At the G0W0+BSE level, monoclinic CoAsO₄ (C2/m) shows an energy of the lowest bright exciton of 3.992 eV.